First-principles data

PBEsol run on Ru2CuAl6 (C2/m, monoclinic), +2.4% uniaxial strain along [100], other dimensions held finished: calculated band-gap energy = 0.00 eV
HSE06 + SOC run on Ca4PNSe (Cmcm) finished: 900 K conductivity-to-relaxation-time ratio (undoped) = 0.00013 ×10¹⁸ per Ω m s
r2SCAN+U run on CuNiAuO4 (Imma, orthorhombic), at 300 K (remark: metallic, and in good metals electrons carry most of the heat; the lattice part leaves out scattering by electrons, so may be too high) finished: phonon thermal conductivity along the a axis = 7.4 W m-1 K-1, b-direction phonon thermal conductivity k_ph = 7.6 W m-1 K-1, lattice thermal conductivity κ_l in the c direction = 7.9 W m-1 K-1
r²SCAN run on ScHfGa6 (P4/mmm) finished: nearest-neighbour spacing d(Ga–Ga) = 2.87 Å, shortest Sc–Ga bond length = 2.87 Å, shortest Hf–Ga bond length = 2.88 Å
r²SCAN run on CsK2SbF6 (R3, rhombohedral) finished: splitting of the top two valence bands = 1.91 eV
r²SCAN run on Ga3PSb2 (I-4m2), at 1.5 GPa finished: lattice constant a = 4.147 Å, c-axis lattice parameter = 17.57 Å, density ρ = 5.316 g/cm3, nearest-neighbor distance averaged over all atoms = 2.512 Å, d_min(P–first shell) = 2.429 Å, longest P bond length in the first coordination shell = 2.429 Å
r²SCAN run on amorphous O57.14Al28.57Mg14.29, titanium-on-magnesium substitution, mean over sites (remark: the same calculation in HSE06 failed its lab check; a learned potential made the glass) finished: (2+/1+) charge transition level above the VBM = 2.10 eV, (1+/0) charge transition level above the VBM = 3.51 eV, (0/1-) charge transition level above the VBM = 4.39 eV
r2SCAN+rVV10 run on Fm-3m ScSe(100)/Fm-3m Co2MnSi(110) finished: ideal work of separation = 2.05 J/m^2, minimum distance across the interface d_min = 2.43 Å, work function difference (ScSe minus Co2MnSi) = -1.60 eV
r²SCAN run on Heusler Co2FeSi (111), half a plane of Fe termination above Co finished: directionally averaged tensile surface stress = 3.3 N/m
strained cells' levels (r2SCAN, without spin-orbit coupling) run on Mg3Te2Se (Cc) finished: DP constant for holes = 2.1 eV
r²SCAN run on Pt6Ge5 (P21/m, monoclinic) finished: plasma frequency = 3.16 eV, root-mean-square Fermi velocity = 6.06 ×10⁵ m/s, ρλ = 31.7 ×10⁻¹⁶ Ω m², smallest principal plasma frequency = 2.09 eV, maximum plasma frequency = 4.25 eV, resistivity–mean free path product along the best axis = 19.1 ×10⁻¹⁶ Ω m²
r²SCAN run on Ba3Ag2Si2 (C2/m) finished: elastic stiffness constant C11 = 47.8 GPa, elastic stiffness constant C12 = 28.8 GPa, elastic stiffness constant C13 = 22.2 GPa, elastic stiffness constant C22 = 55.0 GPa, elastic stiffness constant C23 = 21.4 GPa, elastic stiffness constant C33 = 54.3 GPa
r2SCAN + SOC run on Cs2TlYF6 (Fm-3m) finished: hole-band spin splitting = 0.00 meV, valence-band spin-splitting coefficient α = 0.00 eV Å, conduction-electron spin splitting = 0.00 meV, linear spin-splitting coefficient of the conduction band = 0.00 eV Å
r²SCAN run on CaScB12 (P4/mmm, tetragonal) finished: mean Bader basin volume V_Bader of Ca = 12.9 Å³, mean Bader basin volume V_Bader of Sc = 12.5 Å³, mean Bader basin volume V_Bader of B = 9.3 Å³
r²SCAN run on TiMnCoSn (F-43m), at 300 K finished: frequency below which phonons contribute 50% of κ_L = 53 cm^-1, frequency below which phonons contribute 90% of κ_L = 146 cm^-1
r²SCAN run on low quartz (SiO2), magnesium-on-silicon substitution (remark: the host may rearrange around Mg_Si(0)) finished: (0/1-) charge transition level above the VBM = 1.19 eV